Compound & Space group & Method & Average volume per atom [Å³ per atom] \\
\hline
rhombohedral BeS$_{4}$Zn$_{3}$ & R3m & r²SCAN+rVV10 & 18.1 \\